Compound	Space group	Case	Theory	Remark	Result	experimental value
LaCuOS (001) contacted by TiC (100)	-	-	r2SCAN+rVV10 with HSE06 band edges	this method failed a lab check: a barrier's change between two metals on one substrate	Schottky barrier to the conduction band 2.20 eV; Schottky barrier to the valence band 0.661 eV	-
Sr3IrO6	P21/c, monoclinic	K incorporated on the Sr sublattice (8-fold site), substitution level 1/12	r²SCAN	not the ground state	a-axis lattice constant 5.845 angstrom; lattice constant b 6.037 angstrom; lattice parameter c 10.15 angstrom; average distance from the impurity site to the 8 nearest atoms 2.857 angstrom; relative change in volume per atom 0.352 %	-
KTlZnSiTe4	I222	(110) surface	r²SCAN	may be polar	surface energy 0.6 J m⁻²	-
BaMo2TeO9	P21	-	r2SCAN shifted to the HSE06 gap	-	threshold energy for direct absorption of 1 per micrometer 4.17 eV; calculated absorption onset relative to the band gap 0.07 eV; threshold energy for direct absorption of 10 per micrometer 4.30 eV; linear absorption coefficient (direct transitions, 589 nm) 0.00 per μm; ideal solar cell efficiency for a 0.5 μm thick absorber with direct absorption only 0.0 %	-
Cs2PbSe2O8	R-3m, rhombohedral	lattice fixed to that of Rb2PbSe2O8	HSE06	-	calculated minimum direct energy gap 5.652 eV	-
HfFe2Pd5	I4/mmm, tetragonal	-	r²SCAN	-	weight gain in the first step of sulfur uptake 5.5 %	-
Pb2CaMoO6	C2/m, monoclinic	-	HSE06	-	E_f -1.8 eV atom⁻¹	-
HfNi2Pt	Cmcm, orthorhombic	-	r²SCAN	-	orbital-resolved DOS at EF for Hf 5d (eV⁻¹ per Hf atom) 0.094; orbital-resolved DOS at EF for Ni 3d (eV⁻¹ per Ni atom) 0.25; orbital-resolved DOS at EF for Pt 5d (eV⁻¹ per Pt atom) 0.10	-
SrAl2GeO6	C2/c, monoclinic	native O interstitial	r2SCAN with HSE06 band edges	-	double donor level (+2/+1) above Ev 0.21 eV; double donor level (+2/+1) below Ec 5.40 eV; donor level (+1/0) above Ev 0.73 eV; donor ionization energy (+1/0) 4.88 eV; transition level (0/-2) above Ev 2.76 eV; transition level (0/-2) below Ec 2.86 eV	-
La4PdPtI2	P2/m, monoclinic	-	r2SCAN+rVV10	-	E_f -1.2 eV atom⁻¹	-
SrCr2B6	Immm	-	r²SCAN	-	orbital-resolved DOS at EF for Sr 4d (eV⁻¹ per Sr atom) 0.15; orbital-resolved DOS at EF for Cr 3d (eV⁻¹ per Cr atom) 1.01; orbital-resolved DOS at EF for B 2p (eV⁻¹ per B atom) 0.13	-
BaLa2Ge2S8	Cc, monoclinic	-	r2SCAN+rVV10 and r2SCAN	-	single-crystal elastic constant C46 -2.0 GPa	-
InGeS3	P-31m, trigonal	electrons	HSE06 with spin–orbit coupling	-	300 K Seebeck coefficient when doped to 1e+18 carriers per cubic centimeter -293 uV/K; 300 K Seebeck coefficient when doped to 1e+19 carriers per cubic centimeter -121 uV/K; 300 K Seebeck coefficient when doped to 1e+20 carriers per cubic centimeter -32 uV/K	-
Sm2Ta2O7Cl2	C2/m	-	r²SCAN	-	K0 143 GPa	-
SrYIn4O8	R3m, rhombohedral	-	r²SCAN	-	reflectivity at 450 nm 8 %; reflectivity at 550 nm 4 %; reflectivity at 633 nm 9 %; reflectivity at 650 nm 12 %	-
CaCeH5	I41md	-	r²SCAN	-	density of states at the Fermi energy 0.15 per eV per atom	-
MgPtAs	F-43m, cubic	-	r²SCAN	-	unscreened plasma frequency 6.04 eV; rms electron group velocity at EF 7.80 ×10⁵ m/s; resistivity–mean free path product (ρλ) 11.2 ×10⁻¹⁶ Ω m²	-
melt-quenched amorphous Hf-Si-Zr-O (cation ratio Hf:Si:Zr = 47:31:22)	-	-	r2SCAN+rVV10	a learned potential made the glass	constant-volume specific heat (harmonic approximation, 100 K) 0.145 J/g·K; constant-volume specific heat (harmonic approximation, 150 K) 0.221 J/g·K; constant-volume specific heat (harmonic approximation, 200 K) 0.281 J/g·K; constant-volume specific heat (harmonic approximation, 250 K) 0.328 J/g·K; constant-volume specific heat (harmonic approximation, 300 K) 0.364 J/g·K; constant-volume specific heat (harmonic approximation, 400 K) 0.414 J/g·K	-
CsCl-type TlCl	-	-	revTPSS	-	E_f -1.0 eV atom⁻¹	formation enthalpy -204.1 kJ/mol (298 K)
TbSBr	Pmmn, orthorhombic	-	HSE06+D3(BJ)	not the ground state	highest spin moment of any atom 5.990 Bohr magnetons	-
Tl3In3CrCl8	C2/m, monoclinic	-	r2SCAN+U+rVV10	-	Vzz(Cr) -7.08 ×10²¹ V/m²; Cr-site field-gradient asymmetry parameter 0.01; Cr NQCC (absolute value) 25.7 MHz; highest pure quadrupole resonance frequency of chromium 12.8 MHz	-
Y5Ir2Sb	I4/mcm, tetragonal	-	r²SCAN	-	number of 4d electrons per yttrium atom in filled states 2.0; occupied Y 4d band center relative to the Fermi level -2.20 eV; number of 5d electrons per iridium atom in filled states 8.1; occupied Ir 5d band center relative to the Fermi level -2.62 eV; number of 5s electrons per antimony atom in filled states 1.5; occupied Sb 5s band center relative to the Fermi level -9.85 eV	-
Ag6SnSb	P4/mmm	Pb substituting for Sn, 1 in 4	r2SCAN+SOC	doubtful	density of states N(E) averaged over approximately EF ± 0.4 eV 0.265 states/eV per atom	-
WMoSeS3	P-6m2, hexagonal	-	r2SCAN and r2SCAN+rVV10	signs depend on the cell's orientation	electronic contribution to the electro-optic coefficient r22 0.27 pm/V	-